Task: estimate the HSE06 result for WTi in P4/nmm, #129.
Answer: cell volume 65.24 Å³ and number of formula units Z 2

Task: estimate the HSE06 result for Al2ZnTe4 in I-42m, #121.
Answer: unit cell volume 432.2 Å³ and number of atoms in the cell 14

Task: estimate the HSE06 result for L12 FeNi3.
Answer: unit cell volume (Z = 1) 45.05 Å³

Q: What does PET-OMat-S (machine-learned potential) give for Mo2VLa in P2/m, #10?
A: The unit cell volume is 80.42 Å³ and the number of formula units Z is 1.

Task: estimate the PET-MAD-S 1.6 (machine-learned potential) result for MgCd2S3 in Cmc21.
Answer: unit cell volume 585.8 Å³ and number of atoms in the cell 24

Task: estimate the PET-MAD-S 1.6 (machine-learned potential) result for AuSnSb in P213.
Answer: unit cell volume 299.2 Å³ and number of formula units Z 4

Q: What does r2SCAN give for SnK2Se3 in Pnma, #62?
A: The volume of the unit cell is 783.1 Å³ and the number of formula units Z is 4.

Task: estimate the r2SCAN+rVV10 result for BiEr2Na3Te6 in C2/m, #12.
Answer: cell volume V 747.6 Å³, number of atoms in the cell 24 and volume per atom 31.15 Å³

Q: What does MACE-MPA-0 (machine-learned potential) give for V2Nb2ZrHf3N8 in P1, #1?
A: The conventional cell volume is 176.6 Å³ and the number of formula units Z is 1.

Q: What does r2SCAN give for TaRbSI3Cl in P1, #1?
A: The unit cell volume is 266.5 Å³ and the number of atoms in the cell is 7.

Q: What does HSE06 give for GaNaSe2 in I-42d, #122?
A: The volume of the unit cell (Z = 4) is 427.3 Å³ and the volume per atom is 26.71 Å³.

Task: estimate the r2SCAN+rVV10 result for AlGaMgTe2Se2 in C2, #5.
Answer: volume of the unit cell 399.7 Å³ and number of atoms in the cell 14

Task: estimate the HSE06 result for SrHfF6 in Cmme.
Answer: conventional cell volume (Z = 4) 442.2 Å³

Q: What does PBEsol give for Al2Ir in P4/mmm, #123?
A: The unit cell volume is 50.71 Å³ and the number of formula units Z is 1.

Task: estimate the r2SCAN result for Cu5La3 in Pnma, #62.
Answer: cell volume V 676.8 Å³, number of formula units Z 4 and volume per atom 21.15 Å³

Task: estimate the r2SCAN0 result for RuCa16Si7O32 in Cm, #8.
Answer: unit cell volume 1537 Å³ and number of atoms in the cell 112